| Formula | Space group | Functional | Result |
|---|---|---|---|
| W4Cr5 | P-3m1 | r2SCAN meta-GGA | unit cell volume 120.9 Å³; number of formula units Z 1 |
| Y2Se2S | Immm | r²SCAN+rVV10 | unit cell volume 274.5 Å³; number of atoms in the cell 10; volume per atom 27.45 Å³ |
| fluorite-type BaBr2 | - | PET-OMat-S+D3(BJ) (machine-learned potential) | unit cell volume 456.6 Å³; number of formula units Z 4 |
| NaIrS2 | P-3m1 | r2SCAN meta-GGA | unit cell volume 71.79 Å³; number of formula units Z 1 |